First-principles data

formula  symmetry  method  result
Hg4Mg6P10Sr5  C2/m  r2SCAN meta-GGA  conventional cell volume 1172 Å³; number of atoms in the cell 50
Fe3Co4Ge2  P-3m1  r2SCAN meta-GGA  unit cell volume (9 atoms) 104.4 Å³; volume per atom 11.60 Å³
Ru2BC3  Fmm2  r2SCAN meta-GGA  cell volume (Z = 8) 431.2 Å³
O8Si3Sn  Cmmm  MACE-MPA-0 (machine-learned potential)  volume of the unit cell 219.4 Å³; number of atoms in the cell 24
Ba3N3Y  R3m  r2SCAN meta-GGA  unit cell volume (hexagonal axes) 513.9 Å³; number of formula units Z 3; volume per atom 24.47 Å³
BeGeN2  I-42d  HSE06 hybrid DFT  unit cell volume (16 atoms) 146.1 Å³
ZnInN2  I-42d  r²SCAN+rVV10  unit cell volume 215.4 Å³; number of formula units Z 4; volume per atom 13.46 Å³
PbPt4Sb7  R3  r2SCAN meta-GGA  conventional cell volume (hexagonal axes) 838.8 Å³; number of formula units Z 3
Ag2Au3  I4/mmm  r2SCAN meta-GGA  unit cell volume 174.0 Å³; number of formula units Z 2
PdScSn  P-62c  r2SCAN meta-GGA  unit-cell volume 349.4 Å³; number of formula units Z 6
HoCCl6  P21/m  r²SCAN+rVV10  volume of the unit cell (32 atoms) 800.0 Å³; volume per atom 25.00 Å³
rhombohedral ZnIn2S4  R3m  r²SCAN+D3(BJ)  unit cell volume (hexagonal axes) 476.1 Å³; number of atoms in the cell 21
Pd3Cu5  Cmmm  PET-OMAD-S (machine-learned potential)  unit cell volume (16 atoms) 202.1 Å³; volume per atom 12.63 Å³
Bi4Ce3Pd3  I-43d  rVV10  conventional cell volume 1049 Å³; number of atoms in the cell 40
La2O11Sr5V2  I4/mmm  r²SCAN+U  volume of the conventional unit cell (Z = 2) 597.2 Å³
Eu2O2S  P-3m1  r2SCAN meta-GGA  unit cell volume (Z = 1) 87.90 Å³